Calculated properties

CdGeO3 perovskite in Pnma by r²SCAN -> heat capacity at 50 K and constant volume 14.0 J/(mol K), heat capacity at 100 K and constant volume 39.5 J/(mol K), heat capacity at 200 K and constant volume 77.5 J/(mol K), heat capacity at 298 K and constant volume 97.0 J/(mol K), heat capacity at 600 K and constant volume 116.0 J/(mol K), heat capacity at 1000 K and constant volume 121.5 J/(mol K)